{"formula": "Ca2SiO4 (dicalcium silicate)", "sg": "Fd-3m, No. 227", "xc": "HSE06", "volume of the conventional unit cell (Z = 8) [Å³]": 678.2}
{"formula": "Hf3N4", "sg": "Fd-3m", "xc": "r2SCAN", "conventional cell volume (Z = 8) [Å³]": 739.2}